r²SCAN+D4 predicts that AlTiTeSe2Cl (P-3m1) has a unit cell volume of 311.9 Å³, a number of formula units Z of 2 and a volume per atom of 25.99 Å³.